Simulation summary

When CsCl-type LiAu (Pm$\bar{3}$m, #221) is calculated with AM05, the volume of the conventional unit cell (Z = 1) is 28.82 Å³. We ran rVV10 on AlAsGeSe (P3m1, #156) and found that its volume of the conventional unit cell is 101.8 Å³, its number of atoms in the cell is 4 and its volume per atom is 25.44 Å³. When CsNa2CdF5 (Immm) is calculated with PET-MAD-S 1.6 (machine-learned potential), the cell volume is 299.1 Å³ and the number of formula units Z is 2. We ran r2SCAN on Sc$_2$MgZrAs$_4$ (I4/mmm, #139) and found that its unit cell volume (16 atoms) is 330.7 Å³. When K$_3$LuCl$_6$ (P2$_1$/c, #14) is calculated with PBE, the volume of the conventional unit cell is 614.4 Å³ and the number of atoms in the cell is 20. When Cu$_3$SbS$_4$ (P$\bar{4}$3m, #215) is calculated with MACE-MPA-0 (machine-learned potential), the unit cell volume is 159.5 Å³ and the number of atoms in the cell is 8. We ran PET-OMAD-S (machine-learned potential) on Pb2BiI (R-3m) and found that its conventional cell volume (hexagonal axes) is 428.2 Å³ and its number of atoms in the cell is 12. We ran PBEsol on MnZn$_6$ (Cmmm, #65) and found that its conventional cell volume (Z = 2) is 203.6 Å³. When RhPd2 (Immm) is calculated with r2SCAN, the cell volume V (Z = 2) is 88.38 Å³. We ran rev-vdW-DF2 on BAs (P$\bar{6}$m2, #187) and found that its unit-cell volume (4 atoms) is 74.25 Å³. We ran r2SCAN on SrPa$_4$O$_{10}$ (I4/mmm, #139) and found that its volume of the conventional unit cell (30 atoms) is 411.3 Å³. When Mg4STe3 (R3m) is calculated with LDA, the conventional cell volume (hexagonal axes) is 721.7 Å³ and the number of formula units Z is 3. We ran r²SCAN+rVV10 on CsCu$_3$O$_2$ (P$\bar{3}$m1, #164) and found that its unit cell volume (6 atoms) is 120.9 Å³. When B7C2N7 (R3m) is calculated with r2SCAN, the unit-cell volume (hexagonal axes) is 281.8 Å³ and the number of formula units Z is 3. We ran r2SCAN on NaMg$_2$Zn$_2$Bi$_3$ (R$\bar{3}$m, #166) and found that its cell volume (hexagonal axes, Z = 3) is 672.7 Å³. We ran PBE+U on Sr4Gd2Pt6O13 (Fmmm) and found that its unit cell volume (Z = 4) is 1611 Å³.